Computed values

Within r2SCAN, Y₅AsP₄ (Immm) is found to have an Y 4d partial density of states at the Fermi level per eV per Y atom of 0.074, an As 4s partial density of states at the Fermi level per eV per As atom of 0.00, an As 4p partial density of states at the Fermi level per eV per As atom of 0.085 and a P 3p partial density of states at the Fermi level per eV per P atom of 0.069.
L21 MnRu₂Ge was studied in r2SCAN, where its Ru 4d partial density of states at the Fermi level per eV per Ru atom equals 0.70, its Mn 3d partial density of states at the Fermi level per eV per Mn atom equals 0.53, its Ge 4s partial density of states at the Fermi level per eV per Ge atom equals 0.015 and its Ge 4p partial density of states at the Fermi level per eV per Ge atom equals 0.076.